Q: What does r2SCAN give for tetragonal calcium yttrium cobalt germanide (CaYCo4Ge4) in P4/mmm?
A: The volume-normalised absorption cross-section of a small spherical particle in water over 400–700 nm is 17 μm²/μm³ and the volume-normalised absorption cross-section of a small spherical particle in water over 700–1350 nm is 6.7 μm²/μm³.

Q: What does r2SCAN give for PdAs in P6<sub>3</sub>/mmc?
A: The volume-normalised absorption cross-section of a small spherical particle in water over 400–700 nm is 22 μm²/μm³ and the volume-normalised absorption cross-section of a small spherical particle in water over 700–1350 nm is 3.1 μm²/μm³.

Task: estimate the r2SCAN result for RhRuTaGe in I-4m2.
Answer: volume-normalised absorption cross-section of a small spherical particle in water over 400–700 nm 7.3 μm²/μm³ and volume-normalised absorption cross-section of a small spherical particle in water over 700–1350 nm 2.8 μm²/μm³

Task: estimate the r2SCAN result for MnNb<sub>3</sub> in Fm-3m.
Answer: volume-normalised absorption cross-section of a small spherical particle in water over 400–700 nm 12 μm²/μm³ and volume-normalised absorption cross-section of a small spherical particle in water over 700–1350 nm 2.9 μm²/μm³